Computed values

2H-SnS2 (P-3m1), +2.25% shear strain between [0001] and [11-20] by rVV10 -> strain-induced change in total energy 0.378 meV atom⁻¹, σ_shear 0.228 GPa
PbSnSSe (P2/m), (010) plane strained biaxially by -1.6% by MACE-MPA-0 (machine-learned potential) -> strain-induced change in total energy 3.658 meV atom⁻¹, mean in-plane normal stress in the tension-positive convention -1.340 GPa
Cu4ZnCdSi2S4Se4 (P1), +0.5% uniaxial strain along [010] by MACE-MPA-0 (machine-learned potential) -> strain-induced change in total energy 0.104 meV atom⁻¹, uniaxial tensile stress (negative in compression) 0.323 GPa
Li₂Ga₂S₃Se (C2), shear strain of +2.25% between the [001] and [010] directions by r2SCAN -> strain-induced change in total energy 0.843 meV atom⁻¹, σ_shear 0.578 GPa
SnSi3 (Imm2), +1.6% uniaxial strain along [001], other dimensions held by mBEEF -> strain-induced change in total energy 2.597 meV atom⁻¹, uniaxial tensile stress (negative in compression) 2.347 GPa
ZrSi₂CGe₂ (Imm2), (100) biaxial strain, ε_∥ = +3%, ε_⊥ = 0 by r2SCAN (remark: doubtful) -> strain-induced change in total energy 23.82 meV atom⁻¹
Xe (xenon) (Im3̄m), shear strain of +1.2% between the [001] and [110] directions by CHGNet 0.3.0+D3(BJ) (machine-learned potential) -> strain-induced change in total energy 0.015 meV atom⁻¹, σ_shear 0.023 GPa
YAl₂ (yttrium dialuminide) (P6/mmm), (0001) biaxial strain, ε_∥ = +2%, ε_⊥ = 0 by PBEsol (remark: doubtful) -> strain-induced change in total energy 10.46 meV atom⁻¹
CuAu-ordered GaAlAs₂, (100) plane strained biaxially by -2.25% by r2SCAN -> strain-induced change in total energy 12.27 meV atom⁻¹, mean in-plane normal stress in the tension-positive convention -3.839 GPa
In₃AlSe₆ (R3), (0001) plane strained biaxially by -1.5% by SevenNet-0 (machine-learned potential) -> strain-induced change in total energy 3.014 meV atom⁻¹, mean in-plane normal stress in the tension-positive convention -1.371 GPa
YAgSe₂ (C2/m), (010) plane strained biaxially by -1% by SevenNet-l3i5 (machine-learned potential) -> strain-induced change in total energy 1.197 meV atom⁻¹, mean in-plane normal stress in the tension-positive convention -0.737 GPa
InGaAlAs₃ (P3m1), uniaxial strain ε = +1.5% along [0001] by GFN1-xTB (tight binding) -> strain-induced change in total energy 1.225 meV atom⁻¹, uniaxial tensile stress (negative in compression) 1.139 GPa